With r2SCAN+rVV10, we obtain for Na4Y3BiTe8 in R-3m a cell volume V (hexagonal axes) of 1510 Å³ and a number of formula units Z of 3. Calculations on cubic Pd3Ag2S in P4_132, no. 213 with r2SCAN meta-GGA yield a volume of the conventional unit cell (24 atoms) of 386.4 Å³. With r2SCAN+U, we obtain for tetragonal CsFe2O4 in I-4, no. 82 a volume of the unit cell (Z = 2) of 268.9 Å³. With DFT (PBE), we obtain for cubic Fe5CdO8 in F-43m, no. 216 a volume of the conventional unit cell (Z = 4) of 641.9 Å³. Calculations on orthorhombic LiBeVO4 in Cmcm, no. 63 with r2SCAN meta-GGA yield a unit-cell volume (28 atoms) of 273.6 Å³. With r2SCAN meta-GGA, we obtain for Pb4O2SBr2 in C2/m a unit cell volume of 469.1 Å³ and a number of atoms in the cell of 18. Calculations on rhombohedral PdOsCl6 in R3, no. 146 with r2SCAN meta-GGA yield a conventional cell volume (hexagonal axes, 24 atoms) of 594.2 Å³ and a volume per atom of 24.76 Å³. With PET-OMat-S (machine-learned potential), we obtain for rhombohedral LaTaC2 in R-3m, no. 166 a volume of the unit cell (hexagonal axes, Z = 3) of 175.7 Å³ and a volume per atom of 14.64 Å³. Calculations on cubic Nb6NiPt in Pm-3, no. 200 with HSE06 hybrid DFT yield a volume of the unit cell (8 atoms) of 133.2 Å³. With r2SCAN meta-GGA, we obtain for hexagonal Ti3Rh2Cd3 in P-62m, no. 189 a unit cell volume of 137.3 Å³ and a number of atoms in the cell of 8. Calculations on hexagonal HfZnIn in P6_3/mmc, no. 194 with r2SCAN meta-GGA yield a unit-cell volume (Z = 2) of 113.8 Å³. Calculations on trigonal Pd3Cu in P-3m1, no. 164 with r2SCAN meta-GGA yield a volume of the conventional unit cell of 170.0 Å³ and a number of formula units Z of 3.